First-principles data

Cu$_3$V$_2$F$_{12}$·12H$_2$O (P$\bar{1}$, no. 2) was studied in r2SCAN+U shifted to the HSE06 gap, where its n(589 nm) at 26° from c equals 1.49, its refractive index at 589 nm in a direction 24° from the a axis equals 1.50 and its refractive index for 589 nm light polarised at an angle of 12° to the b-axis equals 1.52. NaFeNbSe$_3$ (P2$_1$/m, no. 11) was studied in r2SCAN shifted to the HSE06 gap, where its index of refraction for b-polarized light (589 nm) equals 3.09, its refractive index at 589 nm in a direction 28° from the a axis equals 3.09 and its n(589 nm) at 50° from c equals 3.44. Within r2SCAN+rVV10 shifted to the HSE06 gap, Cs3BaSr2Br9 (P-3m1) is found to have a RI at 589 nm (polarization ⊥ c) of 1.68 and a refractive index at 589 nm for light polarized along c of 1.69. ordered Hg$_{0.25}$Cd$_{0.75}$Se (Pmn2$_1$, no. 31) was studied in r2SCAN+rVV10 shifted to the HSE06 gap, where its refractive index along the a axis at 589 nm equals 2.73, its index of refraction for b-polarized light (589 nm) equals 2.72 and its refractive index at 589 nm for light polarized along c equals 2.75. Within r2SCAN shifted to the HSE06 gap, ordered Rb$_{0.5}$K$_{0.5}$VO$_3$ (C2/c, no. 15) is found to have a n(589 nm) at 8° from c of 1.75, an index of refraction for b-polarized light (589 nm) of 1.86 and a refractive index at 589 nm nearly parallel to a* of 1.91. FrK$_2$CoO$_2$ (I4/mmm, no. 139) was studied in r2SCAN shifted to the HSE06 gap, where its RI at 589 nm (polarization ⊥ c) equals 2.21 and its refractive index at 589 nm for light polarized along c equals 1.90. Within r2SCAN+rVV10 shifted to the HSE06 gap, GeSeF (C2/m, no. 12) is found to have a n(589 nm) at 43° from c of 1.86, a refractive index at 589 nm in a direction 26° from the a axis of 2.44 and an index of refraction for b-polarized light (589 nm) of 2.58. AuPuI$_6$ (P$\bar{1}$, no. 2) was studied in r2SCAN+rVV10 shifted to the HSE06 gap, where its refractive index at 589 nm in a direction 42° from the a axis equals 2.28, its refractive index at 589 nm for light polarized nearly perpendicular to the ab plane equals 3.11 and its refractive index for 589 nm light polarised at an angle of 28° to the b-axis equals 4.01. FeAl$_2$I$_8$ (C2/m, no. 12) was studied in r2SCAN+U+rVV10 shifted to the HSE06 gap, where its index of refraction for b-polarized light (589 nm) equals 2.04, its refractive index at 589 nm in a direction 35° from the a axis equals 2.13 and its n(589 nm) at 38° from c equals 2.15. In$_2$SnS$_4$ (Cmcm, no. 63) was studied in r2SCAN shifted to the HSE06 gap, where its refractive index along the a axis at 589 nm equals 4.35, its index of refraction for b-polarized light (589 nm) equals 3.51 and its refractive index at 589 nm for light polarized along c equals 3.81. K$_2$ZnPo$_2$ (Ibam, no. 72) was studied in r2SCAN shifted to the HSE06 gap with spin–orbit coupling, where its refractive index along the a axis at 589 nm equals 2.77, its index of refraction for b-polarized light (589 nm) equals 2.88 and its refractive index at 589 nm for light polarized along c equals 3.06. Within r2SCAN+rVV10 shifted to the HSE06 gap, BaEr$_2$Se$_4$ (Pnma, no. 62) is found to have a refractive index along the a axis at 589 nm of 2.62, an index of refraction for b-polarized light (589 nm) of 2.69 and a refractive index at 589 nm for light polarized along c of 2.67. Within r2SCAN+rVV10 shifted to the HSE06 gap, CsAlGeSe$_3$ (Cmcm, no. 63) is found to have a refractive index along the a axis at 589 nm of 2.94, an index of refraction for b-polarized light (589 nm) of 2.67 and a refractive index at 589 nm for light polarized along c of 3.33. Within r2SCAN+U shifted to the HSE06 gap, CrWO4 (Cmmm) is found to have a refractive index along the a axis at 589 nm of 2.95, an index of refraction for b-polarized light (589 nm) of 2.74 and a refractive index at 589 nm for light polarized along c of 2.81. Bi$_4$As$_2$Se$_3$ (P$\bar{3}$m1, no. 164) was studied in r2SCAN+rVV10 shifted to the HSE06 gap, where its RI at 589 nm (polarization ⊥ c) equals 5.93 and its refractive index at 589 nm for light polarized along c equals 7.82. Li2CaTa2O7 (Pnma) was studied in r2SCAN shifted to the HSE06 gap, where its refractive index along the a axis at 589 nm equals 2.02, its index of refraction for b-polarized light (589 nm) equals 2.06 and its refractive index at 589 nm for light polarized along c equals 2.03. yttrium disulfide (YS$_2$) (P2$_1$/c, no. 14) was studied in r2SCAN shifted to the HSE06 gap, where its refractive index along the a axis at 589 nm equals 2.79, its index of refraction for b-polarized light (589 nm) equals 3.17 and its refractive index at 589 nm for light polarized along c equals 3.53. Within r2SCAN+rVV10 shifted to the HSE06 gap, C$_{19}$H$_{12}$CoN$_4$O$_4$ (Cc, no. 9) is found to have a refractive index at 589 nm in a direction 44° from the a axis of 1.86, a n(589 nm) at 15° from c of 1.92 and an index of refraction for b-polarized light (589 nm) of 2.11. CsCu$_3$O$_2$ (P$\bar{3}$m1, no. 164) was studied in r2SCAN shifted to the HSE06 gap, where its RI at 589 nm (polarization ⊥ c) equals 2.30 and its refractive index at 589 nm for light polarized along c equals 1.87. ordered Bi$_2$Se$_{1.5}$S$_{1.5}$ (Pmc2$_1$, no. 26) was studied in r2SCAN shifted to the HSE06 gap with spin–orbit coupling, where its refractive index along the a axis at 589 nm equals 5.34, its index of refraction for b-polarized light (589 nm) equals 5.18 and its refractive index at 589 nm for light polarized along c equals 4.71. La2Al4O9 (Pbam) was studied in r2SCAN shifted to the HSE06 gap, where its refractive index along the a axis at 589 nm equals 1.89, its index of refraction for b-polarized light (589 nm) equals 1.89 and its refractive index at 589 nm for light polarized along c equals 1.82. RbTl$_2$SmBr$_6$ (R3, no. 146) was studied in r2SCAN+rVV10 shifted to the HSE06 gap, where its RI at 589 nm (polarization ⊥ c) equals 1.95 and its refractive index at 589 nm for light polarized along c equals 1.91. Within r2SCAN+rVV10 shifted to the HSE06 gap, C$_8$H$_{16}$CuN$_8$Ni (P$\bar{1}$, no. 2) is found to have a n(589 nm) at 46° from c of 1.61, a refractive index for 589 nm light polarised at an angle of 23° to the b-axis of 1.71 and a n(589 nm) at 45° from c of 1.76. CsCdAsBr$_6$ (P312, no. 149) was studied in r2SCAN+rVV10 shifted to the HSE06 gap, where its RI at 589 nm (polarization ⊥ c) equals 2.11 and its refractive index at 589 nm for light polarized along c equals 2.08.